Cu2GeTeSe2 (space group Imm2, orthorhombic) was studied in DFT-r2SCAN, where its total magnetic moment equals 0.00 μB per formula unit.
Within DFT-PBE, ZrIr (space group Pnma) is found to have a net moment of 0.00 μB per formula unit.